When NaTlF2 (P4/nmm) is calculated with r²SCAN+rVV10, the volume of the unit cell is 132.6 Å³ and the number of formula units Z is 2.
When CsLiTeBr6 (No. 149) is calculated with GGA-PBEsol, the unit cell volume is 341.1 Å³ and the number of formula units Z is 1.
When YAlN2 (P4/nmm) is calculated with MACE-MPA-0 (machine-learned potential), the volume of the conventional unit cell (Z = 2) is 97.77 Å³.
We ran GGA-PBEsol on body-centered cubic Au and found that its unit cell volume (2 atoms) is 34.66 Å³.
When Mg2TeSe (No. 115) is calculated with GGA-PBE, the conventional cell volume is 121.9 Å³, the number of atoms in the cell is 4 and the volume per atom is 30.48 Å³.
When PbTaO3 (No. 221) is calculated with GGA-PBEsol, the volume of the unit cell (5 atoms) is 66.02 Å³.
When HfTiO4 (No. 5) is calculated with GGA-PBEsol, the volume of the unit cell (12 atoms) is 152.2 Å³.
We ran GGA-PBEsol on Hf2Al (P63/mmc) and found that its volume of the conventional unit cell (Z = 2) is 115.8 Å³ and its volume per atom is 19.30 Å³.
When AuSn4Sb2 (No. 12) is calculated with GGA-PBEsol, the cell volume is 392.4 Å³, the number of atoms in the cell is 14 and the volume per atom is 28.03 Å³.
We ran GGA-PBEsol on MgHg3S3O (P3m1) and found that its cell volume V (Z = 1) is 178.3 Å³ and its volume per atom is 22.28 Å³.
When HfRu4Zn2Ge (P4/mmm) is calculated with r²SCAN, the volume of the unit cell (8 atoms) is 113.8 Å³.
We ran HSE06 on KGaSbH (Pmn21) and found that its unit-cell volume (8 atoms) is 206.9 Å³.
When BaAl2As2O7 (R32) is calculated with r²SCAN, the unit cell volume (hexagonal axes, Z = 3) is 590.0 Å³.
When TaAlF5 (No. 71) is calculated with PBE+D3(BJ), the unit-cell volume (Z = 2) is 189.4 Å³.
When trigonal PtBi2 (No. 157) is calculated with GGA-PBE, the unit cell volume (9 atoms) is 247.8 Å³ and the volume per atom is 27.53 Å³.
When V3Al (No. 123) is calculated with LDA, the volume of the conventional unit cell (Z = 1) is 52.62 Å³.